Sr2NiAl2O7 (P-421m)
functional: DFT (r2SCAN)
ΔHf: -2.58 eV per atom

Zn2STe (P-4m2)
functional: PW91
theoretical band-gap energy: 0.94 eV
experimental value: ZnS0.5Te0.5 (alloy): band gap 2.36 eV